First-principles data

* Ag<sub>3</sub>Sn:Pd (7 Pd_Ag per 18 Ag sites): DFT (r2SCAN) (remark: it fails the test of stability) volume change on forming from the elements -8.01 %, heat of formation -0.2429 eV/atom, energy above competing phases 0.0689 eV/atom
* tetragonal BiCu<sub>2</sub>Pd<sub>5</sub>Sr<sub>2</sub> (space group #127): DFT (r2SCAN) energy above hull 18 meV/atom, cohesive energy 3.91 eV/atom, states at Fermi level 0.20 per eV per atom, unenhanced Sommerfeld coefficient 4.8 mJ/(mol K²), density 9.21 g/cm³, formation energy with spin-orbit coupling -0.473 eV/atom
* orthorhombic MoP<sub>2</sub> (space group #36), at 6 GPa: PBEsol+DMFT electronic heat capacity coefficient γ 1.377 mJ/(mol K²)
* KAuTe (space group P63/mmc): r²SCAN+rVV10 energy above hull 0.0 meV/atom, cohesive energy 3.14 eV/atom, states at Fermi level 0.019 per eV per atom, unenhanced Sommerfeld coefficient 0.15 mJ/(mol K²), density 6.63 g/cm³, formation energy with spin-orbit coupling -0.716 eV/atom
* tetragonal Ga<sub>2</sub>VZn (space group #119), -1.2% uniaxial strain along [001]: PBEsol+DMFT electronic heat capacity coefficient γ 6.856 mJ/(mol K²)
* rhombohedral Ba<sub>2</sub>CaMg<sub>16</sub> (space group #160): DFT (r2SCAN) energy above hull 14 meV/atom, cohesive energy 1.83 eV/atom, states at Fermi level 0.54 per eV per atom, unenhanced Sommerfeld coefficient 23.9 mJ/(mol K²), density 2.24 g/cm³
* tetragonal BiCeO<sub>2</sub>Pu (space group #107): DFT (r2SCAN) energy above hull 0.0 meV/atom, cohesive energy 5.77 eV/atom, states at Fermi level 0.89 per eV per atom, unenhanced Sommerfeld coefficient 10.50 mJ/(mol K²), density 9.74 g/cm³, formation energy with spin-orbit coupling -2.740 eV/atom
* tetragonal SiV<sub>3</sub> (space group #123): PBEsol+DMFT electronic heat capacity coefficient γ 13.000 mJ/(mol K²); vs measured: SiV3 (A15, Pm-3n): Sommerfeld coefficient 52.8 mJ/(mol K²)
* cubic Fe<sub>2</sub>NSiV<sub>3</sub> (space group #227): r²SCAN, harmonic, at constant volume harmonic heat capacity at 298 K by r2SCAN 144.9 J/(mol K)
* MAB phase AlB<sub>2</sub>Mn<sub>2</sub> (space group #65): DFT (r2SCAN) energy above hull 0.0 meV/atom, cohesive energy 4.88 eV/atom, states at Fermi level 0.36 per eV per atom, unenhanced Sommerfeld coefficient 4.20 mJ/(mol K²), density 5.49 g/cm³
* MgZnO2 (space group P-4m2): DFT (PBEsol) lowest optical phonon at the zone centre (negative if imaginary) 181.2 cm⁻¹, mean linear thermal expansion coefficient at 300 K 4.335 10⁻⁶/K, mean Grüneisen parameter at 300 K 0.642, heat capacity at constant pressure at 300 K 76.84 J/(mol K), entropy at 298.15 K 75.16 J/(mol K)
* tetragonal GaRu<sub>2</sub>Sc<sub>3</sub> (space group #123): DFT (r2SCAN) energy above hull 0.0 meV/atom, cohesive energy 5.26 eV/atom, states at Fermi level 0.48 per eV per atom, unenhanced Sommerfeld coefficient 6.84 mJ/(mol K²), density 6.57 g/cm³